First-principles data

monoclinic Ba3PtAu (space group C2/m) by r2SCAN -> unit-cell volume 711.6 Å³, number of formula units Z 4
orthorhombic Mg3ZnO4 (space group Pmn2_1) by HSE06 -> unit-cell volume 189.3 Å³, number of formula units Z 2
rhombohedral Mg3V2O8 (space group R-3m) by PET-OMAD-S (machine-learned potential) -> unit-cell volume (hexagonal axes, Z = 3) 434.5 Å³, volume per atom 11.14 Å³
α-Ti (space group P6_3/mmc) by PBEsol -> unit-cell volume (2 atoms) 33.43 Å³, volume per atom 16.72 Å³
monoclinic Ca3Mo2O7 (space group Cc) by r²SCAN+U -> cell volume V 610.1 Å³, number of atoms in the cell 48
orthorhombic Cs2K2Mg3F10 (space group Cmce) by r²SCAN+rVV10 -> cell volume 1085 Å³, number of atoms in the cell 68
ZnMg3SeTeS2 (space group Pmm2) by r2SCAN -> cell volume V 200.6 Å³, number of formula units Z 1
cubic YbNi2Sn (space group Pm-3m) by HSE06 -> volume of the conventional unit cell (Z = 4) 280.8 Å³
InSb by r2SCAN -> unit cell volume 282.0 Å³, number of atoms in the cell 8
monoclinic CaLaTiWO6 (space group Pc) by r²SCAN+U -> volume of the unit cell 246.4 Å³, number of formula units Z 2
Ru2Ni3Pt5Pd2 (space group Imm2) by PBEsol -> unit cell volume 325.9 Å³, number of formula units Z 2, volume per atom 13.58 Å³
rhombohedral ScOF (space group R-3m) by r²SCAN+D4 -> volume of the unit cell (hexagonal axes, 18 atoms) 193.1 Å³
CdAl2SiO6 (space group P-3m1) by MACE-MPA-0+D3(BJ) (machine-learned potential) -> cell volume V (10 atoms) 107.6 Å³
tetragonal W2RhZn (space group P4/nmm) by r2SCAN -> unit cell volume 1181 Å³, number of atoms in the cell 80, volume per atom 14.76 Å³
NdGa6 (space group P4/nbm) by r²SCAN+rVV10 -> unit cell volume 270.8 Å³, number of atoms in the cell 14
TiW5Sb2 (space group P-4m2) by HSE06 -> volume of the unit cell (8 atoms) 131.7 Å³
AlGa3O6 (space group Cm) by r2SCAN -> unit-cell volume 205.3 Å³, number of formula units Z 2, volume per atom 10.26 Å³
orthorhombic Cs2K2PdTe2Cl2 (space group Cmmm) by r²SCAN+rVV10 -> unit cell volume (Z = 2) 591.7 Å³, volume per atom 32.87 Å³
tetragonal NaYS2 (space group I4_1/amd) by PBEsol -> unit cell volume 345.7 Å³, number of atoms in the cell 16
rhombohedral Ti8C5 (space group R-3m) by PBE -> unit cell volume (hexagonal axes, Z = 3) 484.6 Å³
Hf3TiN4 (space group R-3m) by PBEsol -> unit cell volume (hexagonal axes, 24 atoms) 263.0 Å³
MgZnAs2O7 (space group C2) by PBE+D3 (remark: doubtful: the cell isn't fully relaxed) -> conventional cell volume 535.0 Å³, number of formula units Z 4
orthorhombic UAl4 (space group Imma) by SevenNet-l3i5 (machine-learned potential) (remark: not the ground state) -> conventional cell volume (20 atoms) 374.6 Å³
cubic Sc3Se3S (space group I4_132) by r2SCAN -> unit cell volume (56 atoms) 1233 Å³